DFT results

## CeHf7O16 [P2]
r2SCAN results
volume: 13 Å³ per atom

## VCrB2 [Amm2]
r2SCAN results
colour CIELAB (L*): 77
colour CIELAB (a*): 3
colour CIELAB (b*): 6
colour CIELAB (C*): 7

## In2Ga3As3S3 [Pmm2], n-type carriers
r²SCAN + SOC results
highest power factor over relaxation time (with a coefficient of at least 100 microvolt per K, 300 K): 1.4 ×10¹⁰ W/(m K² s)
highest power factor over relaxation time (with a coefficient of at least 100 microvolt per K, 600 K): 3.9 ×10¹⁰ W/(m K² s)
highest power factor over relaxation time (with a coefficient of at least 100 microvolt per K, 900 K): 14 ×10¹⁰ W/(m K² s)

## Nb2MoSn [P42/mmc]
r2SCAN results
mean Bader charge (Nb): 0.46 e
mean Bader charge (Mo): -0.17 e
mean Bader charge (Sn): -0.74 e

## ZnAl4O7 [C2/c], temperature: 300 K
r2SCAN results
median free path (heat carriers): 35 nm
median speed (heat carriers): 3.7 km/s
median lifetime (heat carriers): 7.1 ps

## crystalline Hf/HfSiO4 interface, with 2 interfacial O atoms per nm²
r2SCAN results
remark: a learned potential made the glass
work function of the parted electrode: 4.022 eV
unrelaxed work of separation: 2.727 J/m²

## ZrAgZn(10-10) surface [P63/mmc]
r2SCAN results
work function: 4.8 eV

## Mg2ZnCdTe4 [I-4]
r2SCAN results
hole mass (harmonic mean over directions): 0.347 m_e